We ran r²SCAN+rVV10 on HoScO2Cl2 (Pmma, orthorhombic) and found that its cell volume V is 195.6 Å³, its number of formula units Z is 2 and its volume per atom is 16.30 Å³.
We ran DFT (r2SCAN) on lithium hexafluoroarsenate (R-3, rhombohedral) and found that its cell volume V (hexagonal axes, 24 atoms) is 276.5 Å³.
We ran r²SCAN+D4 on yttrium oxybromide (R-3m, rhombohedral) and found that its cell volume V (hexagonal axes, Z = 6) is 378.2 Å³.
When Tb6OsI10 (P-1) is calculated with r²SCAN+rVV10, the cell volume V (17 atoms) is 626.1 Å³.
We ran DFT (r2SCAN) on Ni6CuAu (P2/m, monoclinic) and found that its cell volume V (Z = 1) is 93.31 Å³.
When magnesium metastannate (R32, rhombohedral) is calculated with PET-OMat-S (machine-learned potential), the cell volume V (hexagonal axes, Z = 6) is 351.1 Å³ and the volume per atom is 11.70 Å³.
We ran r²SCANh on ilmenite silver antimonate and found that its cell volume V (hexagonal axes, Z = 6) is 411.9 Å³ and its volume per atom is 13.73 Å³.
We ran DFT (r2SCAN) on Cd4S2SeTe (Cm) and found that its cell volume V is 457.3 Å³ and its number of atoms in the cell is 16.
When Fr2CdSnTe4 (I-42m, tetragonal) is calculated with r²SCAN+rVV10, the cell volume V (Z = 2) is 646.6 Å³ and the volume per atom is 40.41 Å³.
We ran r²SCAN+rVV10 on GdYZr2Sb2 (I4mm, tetragonal) and found that its cell volume V (12 atoms) is 304.3 Å³.
We ran LAK on CdCuTeF (P4/nmm) and found that its cell volume V is 153.7 Å³ and its number of atoms in the cell is 8.
When CuBe6AlSe8 (P-42m, tetragonal) is calculated with hybrid DFT (HSE06), the cell volume V (16 atoms) is 291.2 Å³.